Computed values

| crystal | symmetry | functional | remark | result |
|---|---|---|---|---|
| Ca3TeSeS | Imm2 | HSE06 | - | calculated smallest direct band-gap energy Eg,dir 2.91 eV; calculated Eg (with SOC) 2.33 eV |
| GaSiTe | R-3m | r2SCAN+SOC | The undoped crystal's own electrons and holes change the coefficient by 10 μV/K or more up to 10¹⁸ per cm³ at 900 K, and the second set's often at heavier doping and lower temperature too. Those values hang on the gap, and on giving electrons and holes the same relaxation time. r2SCAN usually makes a gap too narrow. HSE06 gives these bands a gap of 1.08 eV | thermopower S (undoped, T = 600 K) -60 uV/K; thermopower S (undoped, T = 900 K) -54 uV/K |
| IrCuCsS3 | P21/m | r2SCAN | - | first-neighbor distance r(Cu–S) 2.29 angstrom; first-neighbor distance r(Ir–S) 2.35 angstrom; first-neighbor distance r(Cs–S) 3.45 angstrom |
| ScSnF5 | C2/c | r2SCAN+SOC | - | spin splitting ΔEVB 0.00 meV; valence-band spin-splitting strength αv 0.00 eV Å; SOC-induced conduction-band spin splitting 0.00 meV; spin-splitting parameter α of the conduction band 0.00 eV Å |